Computed values

- monoclinic Ac$_3$BC$_2$N [#10]: DFT (r2SCAN) unit cell volume (7 atoms) 139.3 Å³
- Nb3V2N5 [I4/mmm]: DFT (PBEsol) unit cell volume (Z = 2) 195.8 Å³
- monoclinic In$_6$P$_2$As$_3$Sb [#8]: PBEsol+D3 unit cell volume (Z = 2) 676.3 Å³, volume per atom 28.18 Å³
- TiVAl2 [P4/mmm]: r²SCAN+SOC unit cell volume (Z = 1) 60.08 Å³
- InGa3SbAs3 [Pmm2]: GFN1-xTB (tight binding) unit cell volume 202.3 Å³, number of formula units Z 1
- trigonal SiGe [#156]: vdW-DF3-opt1 unit cell volume 128.4 Å³, number of formula units Z 3
- orthorhombic YNi$_2$Al$_3$ intermetallic [#63]: DFT (r2SCAN) unit cell volume 382.8 Å³, number of atoms in the cell 24
- tetragonal ZrNCl [#129]: r²SCAN+D4 unit cell volume (Z = 2) 139.9 Å³
- orthorhombic ZnInO(PO$_4$) [#62]: r²SCAN+rVV10 unit cell volume (Z = 4) 380.5 Å³
- tetragonal Ti$_2$RuCu intermetallic [#123]: DFT (PBEsol) unit cell volume 56.16 Å³, number of atoms in the cell 4
- PtAuSe3 [C2/m]: r²SCAN+rVV10 unit cell volume (Z = 4) 481.6 Å³, volume per atom 24.08 Å³
- monoclinic magnesium mercury oxide Mg$_5$HgO$_6$ [#12]: DFT (r2SCAN) unit cell volume 245.3 Å³, number of atoms in the cell 24, volume per atom 10.22 Å³